Computed values

Formula & Symmetry & Case & Functional & Remark & Result \\
\hline
β-BaCu$_4$S$_3$ & - & holes & r²SCAN + spin-orbit coupling & The undoped crystal's own electrons and holes change the coefficient by 10 μV/K or more up to 10¹⁸ per cm³ at 300 K, up to 10¹⁹ at 600 K and up to 10²⁰ at 900 K, and the second set's often at heavier doping and lower temperature too. Those values, of which some even have their sign reversed, hang on the gap, and on giving electrons and holes the same relaxation time. r2SCAN usually makes a gap too narrow. HSE06 gives these bands a gap of 0.88 eV & peak relaxation-time-normalized power factor at room temperature 5.6 ×10¹⁰ W/(m K² s); peak relaxation-time-normalized power factor at 600 K 14 ×10¹⁰ W/(m K² s); peak relaxation-time-normalized power factor at 900 K 24 ×10¹⁰ W/(m K² s) \\
CaCd$_2$As$_2$ & #164 & n-type conduction & r²SCAN + spin-orbit coupling & The undoped crystal's own electrons and holes change the coefficient by 10 μV/K or more up to 10¹⁸ per cm³ at 900 K, and the second set's often at heavier doping and lower temperature too. Those values hang on the gap, and on giving electrons and holes the same relaxation time. r2SCAN usually makes a gap too narrow. HSE06 gives these bands a gap of 0.87 eV & maximum power factor per unit relaxation time (PF/τ) for Seebeck magnitudes ≥ 100 μV/K at room temperature 1.5 ×10¹⁰ W/(m K² s); maximum power factor per unit relaxation time (PF/τ) for Seebeck magnitudes ≥ 100 μV/K at 600 K 10 ×10¹⁰ W/(m K² s); maximum power factor per unit relaxation time (PF/τ) for Seebeck magnitudes ≥ 100 μV/K at 900 K 28 ×10¹⁰ W/(m K² s) \\
HoWO$_4$Cl & #12 & n-type conduction & HSE06 & - & peak relaxation-time-normalized power factor at room temperature 4.6 ×10¹⁰ W/(m K² s); peak relaxation-time-normalized power factor at 600 K 12 ×10¹⁰ W/(m K² s); peak relaxation-time-normalized power factor at 900 K 18 ×10¹⁰ W/(m K² s) \\
yttrium monoaluminate & #62 & n-type conduction & HSE06 + spin-orbit coupling & - & peak relaxation-time-normalized power factor at room temperature 9.1 ×10¹⁰ W/(m K² s); peak relaxation-time-normalized power factor at 600 K 22 ×10¹⁰ W/(m K² s); peak relaxation-time-normalized power factor at 900 K 36 ×10¹⁰ W/(m K² s) \\
Ag$_2$AuPS$_4$ & #42 & n-type conduction & r²SCAN + spin-orbit coupling & - & peak relaxation-time-normalized power factor at room temperature 13 ×10¹⁰ W/(m K² s); peak relaxation-time-normalized power factor at 600 K 31 ×10¹⁰ W/(m K² s); peak relaxation-time-normalized power factor at 900 K 50 ×10¹⁰ W/(m K² s) \\
Zn$_2$Sn$_2$SbAs$_3$ & #5 & holes & HSE06 + spin-orbit coupling & - & peak relaxation-time-normalized power factor at room temperature 5.8 ×10¹⁰ W/(m K² s); peak relaxation-time-normalized power factor at 600 K 22 ×10¹⁰ W/(m K² s); peak relaxation-time-normalized power factor at 900 K 44 ×10¹⁰ W/(m K² s) \\
calcium yttrium oxoborate & #8 & holes & HSE06 + spin-orbit coupling & - & peak relaxation-time-normalized power factor at room temperature 8.6 ×10¹⁰ W/(m K² s); peak relaxation-time-normalized power factor at 600 K 10 ×10¹⁰ W/(m K² s); peak relaxation-time-normalized power factor at 900 K 9.8 ×10¹⁰ W/(m K² s) \\
strontium trisulfide & #113 & holes & HSE06 + spin-orbit coupling & - & peak relaxation-time-normalized power factor at room temperature 25 ×10¹⁰ W/(m K² s); peak relaxation-time-normalized power factor at 600 K 55 ×10¹⁰ W/(m K² s); peak relaxation-time-normalized power factor at 900 K 68 ×10¹⁰ W/(m K² s) \\
As2Se3 & P-3m1 & electrons & HSE06 + spin-orbit coupling & - & maximum power factor per unit relaxation time (PF/τ) for Seebeck magnitudes ≥ 100 μV/K at room temperature 10 ×10¹⁰ W/(m K² s); maximum power factor per unit relaxation time (PF/τ) for Seebeck magnitudes ≥ 100 μV/K at 600 K 26 ×10¹⁰ W/(m K² s) \\
C$_8$H$_8$Cl$_2$N$_4$Zn & #68 & n-type conduction & HSE06 + spin-orbit coupling & - & peak relaxation-time-normalized power factor at room temperature 7.8 ×10¹⁰ W/(m K² s); peak relaxation-time-normalized power factor at 600 K 13 ×10¹⁰ W/(m K² s); peak relaxation-time-normalized power factor at 900 K 13 ×10¹⁰ W/(m K² s) \\
MgGa2TiO6 & R3 & electrons & HSE06 + spin-orbit coupling & - & peak relaxation-time-normalized power factor at room temperature 24 ×10¹⁰ W/(m K² s); peak relaxation-time-normalized power factor at 600 K 28 ×10¹⁰ W/(m K² s); peak relaxation-time-normalized power factor at 900 K 26 ×10¹⁰ W/(m K² s) \\
MgTiNi2Sb2 & I-42d & holes & r²SCAN + spin-orbit coupling & The undoped crystal's own electrons and holes change the coefficient by 10 μV/K or more up to 10¹⁹ per cm³ at 600 K and up to 10²⁰ at 900 K, and the second set's often at heavier doping and lower temperature too. Those values hang on the gap, and on giving electrons and holes the same relaxation time. HSE06 gives these bands a gap of 0.54 eV & peak relaxation-time-normalized power factor at room temperature 14 ×10¹⁰ W/(m K² s); peak relaxation-time-normalized power factor at 600 K 45 ×10¹⁰ W/(m K² s); peak relaxation-time-normalized power factor at 900 K 76 ×10¹⁰ W/(m K² s) \\
BaZnSi & P63/mmc & electrons & HSE06 + spin-orbit coupling & - & peak relaxation-time-normalized power factor at room temperature 0.37 ×10¹⁰ W/(m K² s); peak relaxation-time-normalized power factor at 600 K 1.3 ×10¹⁰ W/(m K² s); peak relaxation-time-normalized power factor at 900 K 2.9 ×10¹⁰ W/(m K² s) \\
V$_2$MoO$_8$ & #12 & holes & r²SCAN + spin-orbit coupling & The undoped crystal's own electrons and holes change the coefficient by 10 μV/K or more up to 10²⁰ per cm³ at 300 K, up to 10²¹ at 600 K and up to 10²¹ at 900 K, and the second set's often at heavier doping and lower temperature too. Those values, of which some even have their sign reversed, hang on the gap, and on giving electrons and holes the same relaxation time. r2SCAN usually makes a gap too narrow & peak relaxation-time-normalized power factor at room temperature 17 ×10¹⁰ W/(m K² s); peak relaxation-time-normalized power factor at 600 K 35 ×10¹⁰ W/(m K² s); peak relaxation-time-normalized power factor at 900 K 34 ×10¹⁰ W/(m K² s) \\
orthorhombic perovskite strontium hafnium oxide & #62 & n-type conduction & r²SCAN + spin-orbit coupling & - & peak relaxation-time-normalized power factor at room temperature 7.8 ×10¹⁰ W/(m K² s); peak relaxation-time-normalized power factor at 600 K 29 ×10¹⁰ W/(m K² s); peak relaxation-time-normalized power factor at 900 K 57 ×10¹⁰ W/(m K² s) \\
MgCdZn$_2$S$_4$ & #121 & holes & r²SCAN + spin-orbit coupling & - & peak relaxation-time-normalized power factor at room temperature 19 ×10¹⁰ W/(m K² s); peak relaxation-time-normalized power factor at 600 K 53 ×10¹⁰ W/(m K² s); peak relaxation-time-normalized power factor at 900 K 84 ×10¹⁰ W/(m K² s) \\